Computed values

Al₂InNP₂ (#119) by mTASK => calculated band gap E_g 1.20 eV
SrCaNI (P63mc) by HSE06 => calculated band gap E_g 3.06 eV